r2SCAN+rVV10 predicts that La4Bi2Te (I4/mmm) has a cell volume V (28 atoms) of 968.0 Å³.